First-principles data

rhombohedral AuCu2Ti2Zn2 (#166) was studied in r2SCAN, where its total spin moment per formula unit equals 0.00 μB.
Y2Hf2O7 (P21) was studied in r2SCAN, where its total spin moment per formula unit equals 0.00 μB.